Computed values

zirconium tetrachloride (P2/c, No. 13); PBE+D3(BJ); cell volume (Z = 2) 272.4 Å³
Fe4Ag3Pt2 (Imm2, No. 44); EAM (force field); cell volume (Z = 2) 249.2 Å³
molybdenum tetrachloride (P-31m, No. 162); r2SCAN+U+rVV10; cell volume (30 atoms) 754.5 Å³
alpha-titanium; BEEF-vdW; cell volume (2 atoms) 34.52 Å³
NbS (P-6m2); HSE; cell volume (2 atoms) 30.49 Å³
ruthenium dioxide (C2/m, No. 12); MACE-MPA-0 (machine-learned potential); cell volume (Z = 6) 209.6 Å³; volume per atom 11.64 Å³
K3SbS4 (Cmc21); optB88-vdW; cell volume (Z = 4) 914.6 Å³; volume per atom 28.58 Å³
Si2GeSn (P-4m2); GGA-PBEsol; cell volume 96.35 Å³; number of formula units Z 1
Mo3ReO12 (P1, No. 1); r2SCAN+U; cell volume 215.0 Å³; number of atoms in the cell 16
Ca4Mg7Zn (Amm2); GGA-PBEsol; cell volume 632.9 Å³; number of atoms in the cell 24
Mg2SeS (R3m); HSE06+D3; cell volume (hexagonal axes) 282.0 Å³; number of atoms in the cell 12; volume per atom 23.50 Å³
Pd8Sn3Pb (Pm); GGA-PBEsol; cell volume 200.6 Å³; number of atoms in the cell 12; volume per atom 16.72 Å³
CsAgCuCl4 (P21/m, No. 11); r2SCAN+rVV10; cell volume 368.5 Å³; number of atoms in the cell 14
YSc3AlN5 (Imm2, No. 44); HSE; cell volume 229.6 Å³; number of atoms in the cell 20; volume per atom 11.48 Å³
Fe5Al2Si (I4/mmm, No. 139); r²SCAN; cell volume 189.8 Å³; number of formula units Z 2; volume per atom 11.86 Å³
vanadium antimonate (C2/c, No. 15); r2SCAN+rVV10; cell volume (Z = 4) 306.7 Å³
Ba2La4As3N2 (I4/mmm, No. 139); r²SCAN; cell volume (22 atoms) 624.7 Å³; volume per atom 28.40 Å³
beta-zirconium nitride iodide; r2SCAN+rVV10; cell volume (hexagonal axes) 380.0 Å³; number of atoms in the cell 18
B6As5N (P31m, No. 157); GGA-PBEsol; cell volume 144.9 Å³; number of formula units Z 1
GdFeGe2 (Cmcm, No. 63); r²SCAN (remark: doubtful: it relaxed to a cell whose proportions differ from the given one's by over 8%); cell volume 299.1 Å³; number of atoms in the cell 16
B19 TiPd (Pmma); GGA-PBE; cell volume (Z = 2) 62.96 Å³; volume per atom 15.74 Å³
RbRhHg4 (P4/mmm, No. 123); r²SCAN; cell volume (6 atoms) 179.6 Å³
GaVO4 (P3121); HSE; cell volume (Z = 3) 301.0 Å³
A15 Mo3Sn; r²SCAN; cell volume (Z = 2) 132.5 Å³
WMo2Ga (P42/mmc, No. 131); GGA-PBEsol; cell volume (Z = 2) 119.3 Å³
In5AsSb4 (P4/mmm, No. 123); PET-OMAD-S (machine-learned potential); cell volume (10 atoms) 253.0 Å³
LaAsS3 (Pna21, No. 33); r²SCAN; cell volume 479.0 Å³; number of atoms in the cell 20; volume per atom 23.95 Å³
CsAuI3 (C2/m, No. 12); HSEsol; cell volume 856.4 Å³; number of atoms in the cell 20; volume per atom 42.82 Å³
HfFe4Zn2Ge (P4/mmm, No. 123); MACE-MPA-0 (machine-learned potential); cell volume 106.3 Å³; number of atoms in the cell 8; volume per atom 13.28 Å³
Co3NiGeSi3 (R3); r²SCAN; cell volume (hexagonal axes, 24 atoms) 264.2 Å³
BiSb3P4S4 (P1, No. 1); MACE-MPA-0+D3(BJ) (machine-learned potential); cell volume (Z = 1) 290.0 Å³; volume per atom 24.17 Å³
WCo (Pmma); SCAN+rVV10; cell volume (4 atoms) 50.33 Å³